* ordered CdTe₀.₇₅Se₀.₂₅ (P4̄3m, no. 215), substitutional vanadium impurity at the cadmium site, under the most favorable growth conditions for the defect: r2SCAN+rVV10 with HSE06 band edges energy of formation for net charge +2 with the electron chemical potential at the VBM 0.98 eV, energy of formation for net charge +1 with the electron chemical potential at the VBM 0.58 eV, energy of formation for net charge 0 with the electron chemical potential at the VBM 1.38 eV, energy of formation for net charge -1 with the electron chemical potential at the VBM 3.63 eV
* LaNiCuGaSn (P4/nmm, no. 129): r²SCAN Fermi-level DOS projected onto La 5d orbitals (per eV per La atom) 0.84, Fermi-level DOS projected onto La 4f orbitals (per eV per La atom) 0.10, Fermi-level DOS projected onto Ni 3d orbitals (per eV per Ni atom) 0.60, Fermi-level DOS projected onto Cu 3d orbitals (per eV per Cu atom) 0.12, Fermi-level DOS projected onto Ga 4s orbitals (per eV per Ga atom) 0.046, Fermi-level DOS projected onto Ga 4p orbitals (per eV per Ga atom) 0.71
* ordered Ba₀.₅Ca₀.₅As (P6̄m2, no. 187), T/K = 300: r2SCAN+rVV10 median mean free path Λ of thermal energy carriers 33 nm, median v_g (heat carriers) 2.1 km s⁻¹, median phonon lifetime (heat-carrying modes) 14 ps
* CsLi₂Sb (Pmmn, no. 59): GGA-PBEsol a-axis length 4.779 Å, unit-cell edge length b 7.426 Å, unit cell dimension c 6.939 Å, crystal density 3.622 g/cm³, average nearest-neighbour interatomic distance 2.993 Å
* Y₂AuAl₂ (C2/m, no. 12): r²SCAN theoretical band gap 0.00 eV
* MgMo2O4 (Cm): r2SCAN+U elastic constant C44 70.2 GPa, elastic constant C55 51.8 GPa, elastic constant C66 54.9 GPa, elastic constant C15 -33.7 GPa, elastic constant C25 -9.5 GPa, elastic constant C35 -33.5 GPa
* CoFeSi₂O₆ (P2₁/c, no. 14): r2SCAN+U crystal density 4.08 g/cm³, ΔE vs. competing phases -1 meV atom⁻¹
* NaBaIrH₆ (F4̄3m, no. 216): HSE ε_∞ 3.40, refractive index 1.84, optical anisotropy Δn 0.000, sub-bandgap reflectance 0.088, α_el 12.5 Å³ per formula unit
* SiB₁.₈₇₅C₂.₁₈₈N₁.₁₈₈ glass (density 2.620 g/cm³): r2SCAN+rVV10 (remark: a learned potential made the glass; this method failed its lab check; its conductivities tend to be low) Allen–Feldman thermal conductivity κ_AF at T = 600 K 1.91 W/(m K)
* RaSr₂PdO₅ (Immm, no. 71), -1.6% uniaxial strain parallel to [010]: r²SCAN a-axis length 3.998 Å, unit-cell edge length b 5.936 Å, unit cell dimension c 11.77 Å, crystal density 6.986 g/cm³, average nearest-neighbour interatomic distance 2.234 Å, minimum first-shell coordination distance d_min of Ra 2.968 Å
* MgGa2Te3Se (P1): r2SCAN+rVV10 and r2SCAN (remark: signs depend on the cell's orientation) piezoelectric coefficient d21 -1.3 pC/N, piezoelectric coefficient d22 1.6 pC/N, piezoelectric coefficient d23 -0.2 pC/N, piezoelectric coefficient d24 -0.1 pC/N, piezoelectric coefficient d25 -3.0 pC/N, piezoelectric coefficient d26 0.0 pC/N
* Ag4NiPtSe4 (Cm): GGA-PBEsol average Ag-site bond length (first coordination sphere) 2.856 Å